First-principles data

1. Na2MgHf2S6 [C2/m]: r²SCAN bulk over shear modulus 1.52, longitudinal sound speed 4.41 km/s, transverse sound speed 2.61 km/s, mean sound speed 2.89 km/s, Debye temperature 309 K, minimum lattice thermal conductivity 0.69 W/(m K)
2. Cl6 Pt1 Zn1 [C2, monoclinic]: r²SCAN+rVV10 shifted to the HSE06 gap onset of direct absorption at 1 per μm 3.46 eV, calculated onset above band gap 0.30 eV, onset of direct absorption at 10 per μm 3.65 eV, direct absorption at 589 nm 0.00 per μm, efficiency of an ideal solar cell 0.5 μm thick by direct absorption 1.4 %
3. Ba1 Ca1 Ga2 Mg2 [P-3m1, trigonal]: r²SCAN resistivity times mean free path along worst axis 28.8 ×10⁻¹⁶ Ω m²
4. Ba4SeS3 [Cmmm], Se vacancy: r²SCAN+rVV10 with HSE06 band edges (remark: further charges may be stable) transition level above valence band (+2/+1) 1.60 eV, transition level below conduction band (+2/+1) 1.39 eV, transition level above valence band (+1/0) 2.91 eV, transition level below conduction band (+1/0) 0.08 eV
5. Mn1 Nb2 Ru1 [Fm-3m, cubic]: r²SCAN states at the Fermi level 0.82 per eV per atom
6. P42/mnm RuO2(101) on R-3c GaF3(11-20): r²SCAN+rVV10 (remark: this method failed a lab check: work of separation) work of separation 2.00 J/m²
7. Al1 Mg2 Na1 Se4 (110) surface [Pmn2_1, orthorhombic]: r²SCAN surface energy 0.40 J/m2
8. Bi2 Ni1 O6 [Pnnm, orthorhombic]: r²SCAN+U electron density of states mass 1.6 m_e, effective density of conduction states at 300 K 5.2e+19 per cm³, distance to the next conduction band of its spin 0.55 eV, hole mass 4.2 m_e, hole density of states mass 8.0 m_e, effective density of valence states at 300 K 5.7e+20 per cm³
9. film of cubic Rh(100) on cubic SrO(100), fit 2: r²SCAN+rVV10 shortest distance across 2.19 Å, interface dipole 2.69 eV
10. In2 N2 Sr1 [P6_3/mmc, hexagonal]: r²SCAN rms displacement along one axis at 298 K (Sr) 0.074 Å, rms displacement along one axis at 298 K (In) 0.073 Å, rms displacement along one axis at 298 K (N) 0.076 Å
11. hexagonal Ni3Sn: LDA energy of formation -0.14 eV/atom; vs experiment: formation enthalpy = -99.6 kJ/mol (LT, 298 K, nominal composition Ni0.74Sn0.26, tin solution calorimetry)
12. Mg2ZrCu [P4mm]: r²SCAN interband ε2 (3 eV) 16, interband ε2 (5 eV) 4.1
13. Cu1 Li3 O3 [P4_2/mnm, tetragonal], n-type carriers: r²SCAN+SOC Seebeck coefficient at 900 K (doping 1e+18 per cm³) -765 μV/K, Seebeck coefficient at 900 K (doping 1e+19 per cm³) -573 μV/K, Seebeck coefficient at 900 K (doping 1e+20 per cm³) -375 μV/K, Seebeck coefficient at 900 K (doping 1e+21 per cm³) -181 μV/K
14. F6 V1 Zn1 [C2/m, monoclinic]: r²SCAN+U nearest neighbours (V–F) 1.84 Å, nearest neighbours (Zn–F) 1.99 Å
15. Cu2TcCl6 [R-3]: r²SCAN+rVV10 electron mass (in the ab plane) 2.7 m_e, electron mass (along c) 7.0 m_e
16. Al4 In1 Sb5 [Imm2, orthorhombic]: AM05 (remark: doubtful) mean electron mass 0.07 m_e
17. Mg2TeSe [Cm], F on Te's site, site 2a at 0.43 0 0.8, in the growth that favours it most: r²SCAN+rVV10 with HSE06 band edges formation energy with Fermi level in mid gap 1.28 eV
18. Pt1 Sc2 Zn1 [Fm-3m, cubic]: r²SCAN interband ε2 (3 eV) 7.8, interband ε2 (5 eV) 11
19. Ca2 Mn1 Nb1 O6 [P2_1/c, monoclinic]: r²SCAN nearest neighbours (Mn–O) 1.89 Å, nearest neighbours (Nb–O) 1.97 Å, nearest neighbours (Ca–O) 2.34 Å
20. Ag2 Au2 Ti7 Zr1 [I4mm, tetragonal], +2.25% biaxial strain in the (001) plane: LAK density of states within about 0.4 eV of the Fermi level 0.601 states/eV per atom
21. Cu2 Mo1 Pt3 [P4/mmm, tetragonal], +0.5% biaxial strain in the (001) plane: GGA-PBEsol volume 13.8 Å³/atom
22. Li11 Nb12 O36 [P1, triclinic]: r²SCAN electron density of states mass 2.0 m_e, effective density of conduction states at 300 K 7.2e+19 per cm³, distance to the next conduction band of its spin 2.47 eV, distance to the conduction bottom of the other spin 2.51 eV, hole mass 9.3 m_e, hole density of states mass 3.4 m_e
23. ErSb on β-Ga2O3(100): r²SCAN with HSE06 band edges (remark: this method failed its lab check; 4f levels left out) electron barrier 0.20 eV, hole barrier 3.98 eV
24. C (carbon) [Fd-3m, cubic], substitutional Sn dopant (Sn_C): HSE net spin moment (charge 0) 0 μB
25. vacancy-ordered double perovskite rubidium hexachlorostannate [Fm-3m, cubic], +1% uniaxial strain along [001]: r²SCAN energy relative to the unstrained cell 0.136 meV/atom, uniaxial stress, positive in tension 0.150 GPa
26. Mn2 Ti7 [C2/m, monoclinic]: r²SCAN (remark: metallic, and in good metals electrons carry most of the heat) bulk over shear modulus 2.28, longitudinal sound speed 6.39 km/s, transverse sound speed 3.36 km/s, mean sound speed 3.76 km/s, Debye temperature 450 K, minimum lattice thermal conductivity 1.2 W/(m K)
27. Al9 Co2 Eu1 (11-20) surface [P6/mmm, hexagonal], terminated by half a layer of Al, with 2 Al and EuCo2Al3 beneath: r²SCAN tensile surface stress averaged over directions 0.7 N/m
28. film of cubic Xe(100) on trigonal Mg3Sb2(10-11): r²SCAN+rVV10 work of separation 0.155 J/m², shortest distance across 3.33 Å, interface dipole -0.500 eV
29. Rh3 Si5 Tb2 [C2/c, monoclinic]: r²SCAN elastic constant (C44) 82.7 GPa, elastic constant (C55) 75.7 GPa, elastic constant (C66) 95.6 GPa, elastic constant (C15) 14.5 GPa, elastic constant (C25) 0.2 GPa, elastic constant (C35) 0.7 GPa
30. titanite-type CaGe2O5 [C2/c], holes: r²SCAN+SOC highest power factor over relaxation time (300 K) 15 ×10¹⁰ W/(m K² s), highest power factor over relaxation time (600 K) 23 ×10¹⁰ W/(m K² s), highest power factor over relaxation time (900 K) 25 ×10¹⁰ W/(m K² s)
31. Cu4 Mn1 S4 [I-42m, tetragonal]: HSE calculated gap of one spin 2.98 eV
32. BaRh4S8 [C2/m]: r²SCAN elastic constant (C11) 159 GPa, elastic constant (C12) 78.4 GPa, elastic constant (C13) 74.8 GPa, elastic constant (C22) 206 GPa, elastic constant (C23) 60.2 GPa, elastic constant (C33) 178 GPa